Calculated properties

Task: estimate the hybrid DFT (HSE06) result for Li1 Lu1 Te2 in P3̄m1.
Answer: computed min. direct gap 2.75 eV, mass density 6.56 g/cc and energy relative to competing phases -42 meV atom⁻¹

Q: What does DFT-PBE give for Eu1 In2 in P6₃/mmc?
A: The maximum local magnetic moment is 6.84 μB, the spontaneous magnetization is 0.95 T, the Fermi-level spin polarization magnitude is 53 % and the energy gain of the FM state over the most stable alternative spin configuration is 4 meV per magnetic atom.

Task: estimate the DFT-PBE result for cubic ZnS (+3% biaxial (001) strain at constant perpendicular cell length).
Answer: electron band mass 0.17 m0
Experimentally, unstrained ZnS (zincblende, F-43m) has an electron mass of 0.3 m_e (298 K).

Task: estimate the DFT-PBE result for Fe1 La2 Mg1 O6 in P2₁/c.
Answer: ΔE_f -2.6 eV per atom